Computed values

r²SCAN+U gives Co5Mn2O8 [Immm] a magnetic moment of 5.00 μB/formula unit. r²SCAN+rVV10 predicts that Mg3CdS4 [R-3m] has a total spin moment of 0.00 μB/formula unit. DFT-r2SCAN gives Cr2Ru3Rh3Hg4 [Pmmm] (remark: doubtful; another spin order may be lower) a net moment m per formula unit of 5.32 μB. DFT-r2SCAN predicts that KZn4BiAs2 [R-3m] has a magnetic moment of 0.00 μB per formula unit. DFT-r2SCAN predicts that KTiS2 [R-3m] has a magnetic moment per formula unit of 0.00 μB. r²SCAN+rVV10 predicts that ScIrGe [Pnma] has a net moment m per formula unit of 0.00 μB. r²SCANh gives Mg16RhSn15O48 [R3] (remark: the magnetic order is undecided) a total magnetic moment per formula unit of 1.00 μB. DFT-r2SCAN gives W2CO2 [P3m1] a total spin moment of 0.00 μB per formula unit. r²SCAN+rVV10 gives SrI2 [P-3m1] a magnetic moment of 0.00 μB/formula unit. r²SCAN+rVV10 predicts that Sr2SeS [Fd-3m] has a total spin moment per formula unit of 0.00 μB. DFT-PBE predicts that B2 ZrCo [Pm-3m] (remark: in its own antiferromagnetic order) has a magnetic moment of 0.00 μB/formula unit. r²SCAN+U gives Ce6TaO12 [R-3] a magnetic moment per formula unit of 5.00 μB. DFT-r2SCAN predicts that MoMnCo2 [F-43m] has a total spin moment of 6.5 μB/formula unit. SCAN gives GaFe3O6 [R3] a net moment of 13.55 μB/formula unit. rev-vdW-DF2 gives CoSnCl6 [R3] (remark: another spin order may be lower) a magnetic moment per formula unit of 3.00 μB. rev-vdW-DF2 gives Sb3AsI12Br8Cl24 [P1] a total spin moment of 0.00 μB/formula unit.